{"compound": "TaTe₄", "space_group": "P4/ncc, no. 130", "system": "600 K", "method": "r2SCAN+rVV10", "remark": "metallic, and in good metals electrons carry most of the heat; the lattice part leaves out scattering by electrons, so may be too high", "lattice thermal conductivity along the a axis within a single 100 nm grain [W/m-K]": 0.97, "grain-interior phonon thermal conductivity parallel to b at 100 nm grain size [W/m-K]": 0.97, "intragrain lattice thermal conductivity along c for a grain size of 100 nm [W/m-K]": 2.0}
{"compound": "hexagonal BLiMnO₃", "system": "300 K", "method": "r2SCAN+U", "lattice thermal conductivity along the a axis within a single 100 nm grain [W/m-K]": 3.9, "grain-interior phonon thermal conductivity parallel to b at 100 nm grain size [W/m-K]": 3.9, "intragrain lattice thermal conductivity along c for a grain size of 100 nm [W/m-K]": 13}
{"compound": "Na₂O₇TeU", "space_group": "Ama2, no. 40", "system": "300 K", "method": "r2SCAN", "lattice thermal conductivity along the a axis within a single 100 nm grain [W/m-K]": 1.6, "grain-interior phonon thermal conductivity parallel to b at 100 nm grain size [W/m-K]": 1.2, "intragrain lattice thermal conductivity along c for a grain size of 100 nm [W/m-K]": 0.92}
{"compound": "Ba₂C₂F₃GdO₆", "space_group": "Pbcn, no. 60", "system": "600 K", "method": "r2SCAN", "lattice thermal conductivity along the a axis within a single 100 nm grain [W/m-K]": 0.88, "grain-interior phonon thermal conductivity parallel to b at 100 nm grain size [W/m-K]": 0.85, "intragrain lattice thermal conductivity along c for a grain size of 100 nm [W/m-K]": 0.90}